At the HSE06 level, the O 1s core level of MnSeO4 (Cmcm) shows a binding energy from the valence band top of 528.89 eV.
At the r2SCAN+rVV10 level, SnGeS2 (Pmc21) (at 300 K) shows a lattice thermal conductivity (a) of 4.5 W/(m K), a lattice thermal conductivity (b) of 1.8 W/(m K) and a lattice thermal conductivity (c) of 1.4 W/(m K).
According to r2SCAN, half-Heusler BiNiY (F-43m, No. 216) has a highest phonon frequency of 195 cm-1, a highest longitudinal phonon frequency at gamma of 192 cm-1, a mean phonon frequency of 134 cm-1, a Debye temperature of the mean phonon frequency of 256 K, a widest phonon gap of 13 cm-1 and a zero point energy of 24.8 meV/atom.
At the PBEsol level, trigonal CoRh5 (P-3m1, No. 164) ((0001) in-plane biaxial strain of +1%) shows an energy relative to the unstrained cell of 4.738 meV/atom and a mean in-plane stress, positive in tension of 5.950 GPa.